When Eu2W3O12 (C2/c) is calculated with B3LYP, the E_form is -2.68 eV atom⁻¹.

When Zr6FeGa2 (P-62m) is calculated with PBEsol, the electronic DOS in a window of about ±0.4 eV centered on the Fermi energy is 1.041 states/eV per atom.

We ran r2SCAN on FrPuSbO6 (C2/m) and found that its effective valence band density of states (300 K) is 1.9e+20 cm^-3, its ΔE to next VB (same spin) is 0.48 eV and its E_VBM − E_VBM(opposite spin) is 0.83 eV.

When KAgHgSe2 (C2/m) is calculated with r2SCAN+rVV10, the electron m* (∥ b) is 0.090 m_0, the electron effective mass along a direction 14° from [101] is 0.22 m_0 and the electron effective mass along a direction 19° from [10−1] is 0.48 m_0.

We ran r2SCAN on β-NaFeO2-type CdGeN2 and found that its clamped-ion dielectric permittivity ε(∞) is 6.10, its ionic contribution to the dielectric constant is 5.27, its refractive index (RI) is 2.47, its refractive index anisotropy (Δn) is 0.039, its normal-incidence reflectance below the band gap is 0.179 and its high-frequency polarizability α_∞ is 7.88 Å³ per formula unit.

We ran HSE06 on B substituting for Ge or Si at the C49-TiSi2(010)/Si0.5Ge0.5(001) interface (areal density 1.62 × 10¹⁴ cm⁻²) (remark: another sort of site lies lower; an idealized interface; the same calculation in r2SCAN failed its lab check) and found that its dopant energy on the Si sublattice deep inside Si0.5Ge0.5, relative to the primary interface site is 0.47 eV, its site energy for Si-site substitution in the third atomic plane of Si0.5Ge0.5 (referenced to the main interfacial site) is 0.00 eV, its relative energy (Si site in the 2nd atomic layer of Si0.5Ge0.5 vs. main interface site) is 0.00 eV, its energy at an interstitial site in the interface with respect to the main interfacial site is -0.97 eV and its energy difference between X_Si in bulk C49-TiSi2 and the impurity at the main interface site (bulk minus interface) is -0.36 eV.

We ran r2SCAN on GdTaO3 (Ima2) and found that its density ρ is 9.91 g/cm³ and its E_coh per atom is 7.33 eV atom⁻¹.

We ran r2SCAN on D0a TiCu3 and found that its E_form is -0.10 eV atom⁻¹.

When FePd5Pt2 (Pbam) is calculated with r2SCAN, the mean Bader charge on iron atoms is 0.95 e, the mean Bader charge on palladium atoms is -0.03 e and the mean Bader charge on platinum atoms is -0.40 e.

When NaAgCaPbCl6 (R3) is calculated with vdW-DF3-opt1, the E_form is -1.69 eV atom⁻¹.

We ran r2SCAN+U on Fe9Ti7O24 (P1) and found that its ΔE to next VB (same spin) is 0.05 eV and its E_VBM − E_VBM(opposite spin) is 0.09 eV.

When a random mixed crystal of CdGe0.5Sn0.5As2 (I-42d) is calculated with r2SCAN+rVV10, the cell volume per atom is 26.4 Å^3/atom.

When Mg on In's site next to a vacancy of In in bixbyite In2O3 (Ia-3) is calculated with PBE0 (remark: Mg_In–v_In(-4) may not be converged), the (3-/4-) transition level above the valence band is 2.97 eV.

When VW2 (I4/mmm) is calculated with r2SCAN, the cell volume per atom is 14.9 Å^3/atom.

We ran r2SCAN+rVV10 on Pt(001) on La-ended La2SiO5(010) (X1 oxyorthosilicate structure) (remark: this method failed a lab check: a work of adhesion's change between two substrates) and found that its work of interfacial separation per unit area is 1.22 J/m^2, its metal–substrate work of adhesion W_a (not exceeding 2σ_metal) is 1.22 J/m^2 and its Young contact angle θ_Y is 121 deg.

When K2MnSe2S (P-1) is calculated with r2SCAN+rVV10, the E_form is -1.04 eV atom⁻¹.

We ran r2SCAN+U on PuCl3 (P63/m) and found that its Cl-site V_zz is -5.16 ×10²¹ V/m², its electric field gradient asymmetry η at the chlorine nucleus is 0.56, its modulus of the chlorine nuclear quadrupole coupling e²Qq/h is 10.2 MHz and its highest NQR transition frequency for Cl is 5.36 MHz.

We ran r2SCAN, against HSE06's band edges on a cobalt interstitial defect in Sr2Hf3O8 (C2/m) and found that its donor energy level below the bottom of the conduction band is 1.32 eV, its acceptor transition level relative to the valence band maximum is 5.23 eV and its distance of the deepest charge transition level from the closer band edge is 2.70 eV.

When CuScW2O8 (P-1) is calculated with r2SCAN shifted to the HSE06 gap, the refractive index in the long-wavelength limit is 2.37, the clamped-ion dielectric permittivity ε(∞) is 5.60, the index of refraction n for 589 nm light is 2.62, the static electronic birefringence is 0.383, the Δn at 589 nm is 0.627 and the photon energy at which the direct absorption coefficient reaches 1 μm⁻¹ is 2.31 eV.

We ran PET-OMAD-S (machine-learned potential) on Ca6HfSe8 (Fm-3m) and found that its incompressibility is 42 GPa.

When conduction electrons in fluoborite (Mg3(BO3)F3) is calculated with r2SCAN + SOC, the highest power factor normalised by the relaxation time at room temperature is 3.0 ×10¹⁰ W/(m K² s), the highest power factor normalised by the relaxation time at 600 K is 8.4 ×10¹⁰ W/(m K² s) and the highest power factor normalised by the relaxation time at 900 K is 15 ×10¹⁰ W/(m K² s).

When Zn6S3Se2Te (P3m1) (biaxially strained by +1.5% in the (0001) plane) is calculated with r2SCAN, the strain energy is 4.100 meV atom⁻¹ and the average in-plane normal stress (+ tensile, − compressive) is 1.938 GPa.

We ran r2SCAN on Ni2CuAl (Pmmm) and found that its electronic DOS in a window of about ±0.2 eV centered on the Fermi energy is 0.336 states/eV per atom, its mean magnitude of the group velocity on the Fermi surface is 5.519 10⁵ m/s, its direction-averaged Drude plasma frequency is 5.474 eV and its ρ × λ (directional average) is 10.77 10⁻¹⁶ Ω m².

When In15.8Ga12.2Zn7.7Sn4.9O59.4 glass is calculated with r2SCAN+rVV10 (remark: a learned potential made the glass), the density ρ is 6.21 g/cm³.